Calculated properties

Calculations on orthorhombic Sr2ZnSnO5 (space group Cmc21) with DFT-r2SCAN yield an electric field gradient Vzz at Zn of 12.5 ×10²¹ V/m², an asymmetry parameter η of the Zn EFG tensor of 0.40, a Zn quadrupolar coupling constant CQ (absolute value) of 36.7 MHz, a highest zero-field quadrupole resonance frequency of the Zn nuclei of 10.7 MHz, an electric field gradient Vzz at Sn of 10.3 ×10²¹ V/m² and an asymmetry parameter η of the Sn EFG tensor of 0.84.